Calculated properties

| crystal | space group | method | distance between the nearest cobalt and rhodium atoms [Å] | distance between the nearest rhodium and zinc atoms [Å] | distance between the nearest hafnium and rhodium atoms [Å] |
|---|---|---|---|---|---|
| HfCoRh4Zn2 | P4/mmm | r2SCAN | 2.59 | 2.59 | 2.69 |